Simulation summary

At the r2SCAN+rVV10 shifted to the HSE06 gap level, monoclinic Ca₃Ce₂ThAs₆ (space group #12) shows a calculated absorption threshold measured from the band-gap energy of 0.36 eV, an absorption threshold for vertical transitions at α = 10 μm⁻¹ of 1.48 eV, a direct optical absorption coefficient α at λ = 589 nm of 48 per μm and an ideal PCE at 0.5 μm absorber thickness (direct transitions only) of 21.8 %.

At the MACE-MPA-0 (machine-learned potential) level, tetragonal Hf₄RhZn (space group #123) (+3% biaxial strain in the (001) plane, other dimensions held) shows an E(ε) − E(0) of 32.00 meV per atom and an average in-plane normal stress (+ tensile, − compressive) of 8.289 GPa.

At the r²SCAN level, monoclinic Rb₄As₂O₇ (space group #5) shows a r²SCAN energy gap without spin-orbit interaction of 4.31 eV.

At the r²SCAN level, GaN (0001) contacted by PdBi₂ shows an interfacial energy of 1.71 J/m².

According to r2SCAN shifted to the HSE06 gap, monoclinic RbK₃Sb₂O₅ (space group #8) has a refractive index n (λ → ∞) of 1.77, a high-frequency dielectric constant of 3.12, a n(589 nm) of 1.82, a long-wavelength refractive-index anisotropy of 0.074, a birefringence at a wavelength of 589 nm of 0.087 and an Abbe coefficient of 20.

At the r2SCAN+rVV10 level, trigonal ordered ZnTe₀.₅Se₀.₅ (space group #156) shows a conduction-band effective mass parallel to the ab plane of 0.15 m₀ and an electron effective mass along the c axis of 0.14 m₀.

At the PBEsol+DMFT level, TiCoBi (space group F-43m) shows a long-time d-shell moment in the paramagnet (maximum over sites) of 0.042 μ_B and a largest equal-time local magnetic moment of any d shell of 1.635 μ_B.

According to HSE, triclinic Ag₂TlBiI₄Br₂ (space group #1) (on the lattice of Na2TlBiI4Br2) has a calculated bandgap energy of 3.0 eV.